Calculated properties

1. B2 RuZr, +3% (001) biaxial strain, out-of-plane dimension fixed: PBEsol mean distance to the nearest neighbour 2.855 Å, shortest distance from Zr to its first shell of neighbours 2.855 Å, longest distance from Zr to its first shell of neighbours 2.855 Å
2. WS2, sheet, -2% biaxial strain in its plane: PBEsol mean distance to the nearest neighbour 2.388 Å, height between the outermost atoms 3.184 Å, shortest distance from W to its first shell of neighbours 2.388 Å, longest distance from W to its first shell of neighbours 2.388 Å